Simulation summary

[r2SCAN+rVV10 with HSE06 band edges] C6H3Cl2OTl (P21/c), H vacancy, site 4e at 0.14 0.68 0.57: (0/1-) acceptor level above the valence band = 1.51 eV, (0/1-) acceptor level below the conduction band = 2.27 eV
[r2SCAN meta-GGA] Cu2CoSiS4 (Pmn2_1): hole eff. mass (a direction) = 0.57 mₑ, hole effective mass along c = 2.1 mₑ, hole effective mass along b = 7.9 mₑ